Simulation summary

1. BaLaAuSe₃ (barium lanthanum gold selenide) in Cmcm, orthorhombic: r2SCAN+rVV10 unit-cell volume 677.0 Å³, number of formula units Z 4
2. Yb2AlGe2 in P4/mbm: DFT-r2SCAN volume of the conventional unit cell 209.6 Å³, number of formula units Z 2
3. Cu₂S (cuprous sulfide) in Pn3̄m, cubic: PBE+U unit cell volume (Z = 2) 122.5 Å³
4. CsRbGa2BrCl5 in Imm2: DFT (LDA) unit cell volume 530.9 Å³, number of formula units Z 2